## calcium metasilicate-walstromite(011) slab, outermost layer O, subsurface CaO2
r2SCAN meta-GGA results
calculated surface electronic gap: 4.62 eV